Computed values

| formula | symmetry | method | result |
|---|---|---|---|
| In2Ga2AlN5 | Imm2 | PBE | unit cell volume 262.3 Å³; number of formula units Z 2 |
| rhombohedral Rb₂PbSe₂O₈ | R-3m | r2SCAN-L | unit cell volume (hexagonal axes) 637.2 Å³; number of formula units Z 3 |